DFT results

- PNO (space group I212121, no. 24), (010) in-plane biaxial strain of -2%: r2SCAN strain energy Es 7.402 meV/atom, mean in-plane stress σ∥ (positive = tensile) -4.306 GPa
- RuSn2 (space group I4/mcm), -1.6% biaxial strain in the (100) plane: PBEsol (remark: without LO-TO splitting) ω_max(Γ) 248 1/cm
- InAsO4 (space group I-4, no. 82): MACE-MPA-0 (machine-learned potential) formation enthalpy -1.50 eV per atom [experiment: InAsO4 (phase not stated): formation enthalpy = -233.8 kcal/mol (298 K)]
- calcium ruthenium oxide Ca2RuO4 (space group Cmce, no. 64), 4 GPa: PBEsol+DMFT max. long-lived d moment (PM state) 1.143 μ_B, max. instantaneous d moment 1.823 μ_B, quasiparticle mass enhancement 2.712